mozartite CaMnSiO4(OH) / r2SCAN+U and HSE06 / largest squared electromechanical coupling factor for thickness-shear vibration 0.1 % / highest e_31,f under substrate clamping 0.09 C m⁻² / largest piezoelectric energy harvesting (PEH) figure of merit 0.1 GPa
Y5AgSe8 in F-43m / r2SCAN+rVV10 and r2SCAN / largest squared electromechanical coupling factor for thickness-shear vibration 0.0 % / highest e_31,f under substrate clamping 0.02 C m⁻² / largest piezoelectric energy harvesting (PEH) figure of merit 0 GPa
Cu6SnWS8 in F-43m / r²SCAN / largest squared electromechanical coupling factor for thickness-shear vibration 0.1 % / highest e_31,f under substrate clamping 0.04 C m⁻² / largest piezoelectric energy harvesting (PEH) figure of merit 0 GPa
Ca2YSbO6 in Pc / r²SCAN / largest squared electromechanical coupling factor for thickness-shear vibration 3.8 % / highest e_31,f under substrate clamping 1.63 C m⁻² / largest piezoelectric energy harvesting (PEH) figure of merit 8.6 GPa
CaIr2P2 in P3_221 / r²SCAN / largest squared electromechanical coupling factor for thickness-shear vibration 9.5 % / highest e_31,f under substrate clamping 2.12 C m⁻² / largest piezoelectric energy harvesting (PEH) figure of merit 12.6 GPa
Sr3SnSe4 in Pmm2 / r2SCAN+rVV10 and r2SCAN / largest squared electromechanical coupling factor for thickness-shear vibration 6.3 % / highest e_31,f under substrate clamping 0.61 C m⁻² / largest piezoelectric energy harvesting (PEH) figure of merit 1.5 GPa